According to PET-OMAD-S (machine-learned potential), P4Te3 (R-3m) has a volume of the conventional unit cell (hexagonal axes, Z = 3) of 445.7 Å³ and a volume per atom of 21.23 Å³.